[M06-2X] ordered GaSe0.75S0.25 (P6_3mc, hexagonal), +2.4% uniaxial strain along [1-100]: calculated smallest direct gap = 4.426 eV
[rev-vdW-DF2] PbTe (P6_3/mmc, hexagonal), +2.4% biaxial strain in the (11-20) plane, other dimensions held (remark: doubtful: the gap is so narrow that the bands may be crossed or inverted): calculated smallest direct gap = 0.249 eV [experimental value: unstrained PbTe (rocksalt, Fm-3m): smallest direct gap 0.32 eV (300 K)]
[HISS] MgCdZn2O4 (R3m, rhombohedral): calculated smallest direct gap = 2.807 eV
[DD-RSH-CAM] Rb2CaMgSb2 (P-4m2, tetragonal): calculated smallest direct gap = 1.957 eV
[r²SCAN0] ordered Ba2Si0.5Ge0.5 (R-3m, rhombohedral) (remark: doubtful): calculated smallest direct gap = 1.141 eV
[DD-RSH-CAM] Na2HgS2 (I4/mmm): calculated smallest direct gap = 3.881 eV
[HSE06 hybrid DFT] Ba2Ag2AsP (P-6m2, hexagonal): calculated smallest direct gap = 0.803 eV, hole mass (harmonic mean over directions) = 0.116 m_e, shear modulus (Hill average) = 33.49 GPa, Young's modulus (Hill average) = 82.34 GPa, elastic constant C11 = 113.6 GPa, elastic constant C12 = 34.07 GPa
[HSE06+D3] HfSSe (Cm): calculated smallest direct gap = 1.564 eV